Computed values

r2SCAN meta-GGA gives PtPd6Gd [No. 225] (remark: the magnetic order is undecided) a maximum local magnetic moment of 6.99 Bohr magnetons, a magnetization of 0.62 T, an abs(P(EF)) of 9 % and an energy of the lowest non-ferromagnetic order relative to the ferromagnetic state of 1 meV per magnetic atom.